Computed values

[an independent-particle absorption spectrum (r²SCAN+rVV10, shifted to HSE06's gap)] beta-K2Te2 (P63/mmc, No. 194): birefringence value (Δn) at λ = 589 nm = 1.242, RI at 589 nm = 2.48, calculated absorption onset offset E_onset − Eg = 0.03 eV
[rVV10] GeBiSbTe4 (R3m), sheet, 1 layer: cleaving energy = 0.45 J m⁻²
[r2SCAN] tetragonal Tl7CdCs2 (P4mm, No. 99): crystal density = 8.30 g/cm³, formation energy with respect to competing phases = 19 meV/atom, cohesive energy of the solid = 1.82 eV per atom, DOS at the Fermi level = 0.51 per eV per atom
[revPBE] cubic SnMg2, at 3 GPa: lowest zone-centre optic mode frequency (negative when imaginary) = 215.8 1/cm
[r2SCAN] Si3C2Ge (I-4m2): ΔHf = 0.14 eV per atom
[PET-OMAD-S (machine-learned potential)] rhombohedral Hg2SeTe (R3m, No. 160): second-order elastic constant C44 = 10.23 GPa, Poisson's ratio from the Hill-averaged bulk and shear moduli = 0.373, longitudinal wave velocity of the polycrystalline aggregate = 2.764 km s⁻¹, transverse sound velocity vt of the polycrystalline aggregate = 1.244 km s⁻¹, θD from elastic constants = 131.9 K
[LDA] calcite CaCO3: harmonic average of the effective mass of holes over crystal directions = 2.492 m_e
[PBEsol] SrSi (Cmcm): electron-phonon resistivity at 300 K = 38.4 μΩ-cm
[r²SCAN+rVV10] cubic Na2O (Fm-3m, No. 225): ΔHf = -1.38 eV per atom; vs measured: formation enthalpy -99.4 kcal/mol (anti-fluorite, 298 K)
[PBEsol] orthorhombic MgH2 (Pnma, No. 62): static dielectric constant κ = 23.1
[r2SCAN] hexagonal Ni3P (P6322, No. 182): electronic DOS in a window of about ±0.2 eV centered on the Fermi energy = 0.390 states/eV per atom
[r2SCAN] hexagonal LuCsO2 (P63mc, No. 186): total magnetic moment per atom = 0.00 μB per atom